Computed values

## chromium niobium fluoride (CrNbF6) (P-1, #2)
r²SCAN+U shifted to the HSE06 gap results
calculated excess of the optical onset over the energy gap: 0.08 eV
direct-transition absorption coefficient α(589 nm): 0.00 per μm
η_max of an ideal 0.5 μm thick solar cell (direct transitions only): 9.9 %

## ε-indium monoselenide
r²SCAN+rVV10 shifted to the HSE06 gap results
calculated excess of the optical onset over the energy gap: 0.10 eV
absorption threshold for vertical transitions at α = 10 μm⁻¹: 3.12 eV
direct-transition absorption coefficient α(589 nm): 2.6 per μm
η_max of an ideal 0.5 μm thick solar cell (direct transitions only): 27.6 %

## silver antimonate (AgSbO3) (C2/m, #12)
r²SCAN shifted to the HSE06 gap results
calculated excess of the optical onset over the energy gap: 0.75 eV
absorption threshold for vertical transitions at α = 10 μm⁻¹: 4.36 eV
direct-transition absorption coefficient α(589 nm): 0.65 per μm
η_max of an ideal 0.5 μm thick solar cell (direct transitions only): 16.7 %

## LiCuNp2O2Te2 (P-4m2)
r²SCAN shifted to the HSE06 gap results
calculated excess of the optical onset over the energy gap: 0.08 eV
absorption threshold for vertical transitions at α = 10 μm⁻¹: 2.70 eV
direct-transition absorption coefficient α(589 nm): 0.00 per μm
η_max of an ideal 0.5 μm thick solar cell (direct transitions only): 12.8 %

## V5O6(BO3) (Cmc21)
r²SCAN+U shifted to the HSE06 gap results
calculated excess of the optical onset over the energy gap: 0.03 eV
absorption threshold for vertical transitions at α = 10 μm⁻¹: 2.74 eV
direct-transition absorption coefficient α(589 nm): 0.00 per μm
η_max of an ideal 0.5 μm thick solar cell (direct transitions only): 9.5 %

## rubidium lithium osmium oxide (RbLiOs2O8) (C2/m, #12)
r²SCAN shifted to the HSE06 gap results
calculated excess of the optical onset over the energy gap: 0.16 eV
absorption threshold for vertical transitions at α = 10 μm⁻¹: 2.50 eV
direct-transition absorption coefficient α(589 nm): 1.3 per μm
η_max of an ideal 0.5 μm thick solar cell (direct transitions only): 16.0 %

## C12H12Cl3NO2 (P-1)
r²SCAN+rVV10 shifted to the HSE06 gap results
calculated excess of the optical onset over the energy gap: 0.05 eV
absorption threshold for vertical transitions at α = 10 μm⁻¹: 1.84 eV
η_max of an ideal 0.5 μm thick solar cell (direct transitions only): 16.1 %

## CrHfTiO6 (P42nm)
r²SCAN+U shifted to the HSE06 gap results
calculated excess of the optical onset over the energy gap: 0.05 eV
absorption threshold for vertical transitions at α = 10 μm⁻¹: 2.18 eV
direct-transition absorption coefficient α(589 nm): 7.9 per μm
η_max of an ideal 0.5 μm thick solar cell (direct transitions only): 26.4 %

## sodium uranium plutonium selenide (Na2UPu2Se6) (C2/m, #12)
r²SCAN+rVV10 shifted to the HSE06 gap results
calculated excess of the optical onset over the energy gap: 0.05 eV
absorption threshold for vertical transitions at α = 10 μm⁻¹: 2.09 eV
η_max of an ideal 0.5 μm thick solar cell (direct transitions only): 24.5 %

## GaPSe4 (I-4)
r²SCAN+rVV10 shifted to the HSE06 gap results
calculated excess of the optical onset over the energy gap: 0.75 eV
absorption threshold for vertical transitions at α = 10 μm⁻¹: 3.21 eV
direct-transition absorption coefficient α(589 nm): 0.00 per μm
η_max of an ideal 0.5 μm thick solar cell (direct transitions only): 3.8 %

## silver zirconium fluoride (Ag2ZrF7) (C2/c, #15)
r²SCAN shifted to the HSE06 gap results
calculated excess of the optical onset over the energy gap: 0.15 eV
absorption threshold for vertical transitions at α = 10 μm⁻¹: 0.97 eV

## bismuth protactinium sulfide (BiPaS4) (P2/m, #10)
r²SCAN+rVV10 shifted to the HSE06 gap results
calculated excess of the optical onset over the energy gap: 0.37 eV
absorption threshold for vertical transitions at α = 10 μm⁻¹: 3.00 eV
direct-transition absorption coefficient α(589 nm): 0.00 per μm
η_max of an ideal 0.5 μm thick solar cell (direct transitions only): 6.6 %